Simulation summary

We ran DFT-PBEsol on Zr<sub>3</sub>Ti<sub>2</sub>Ag (space group P4/mmm, No. 123) and found that its cell volume V (Z = 1) is 116.5 Å³.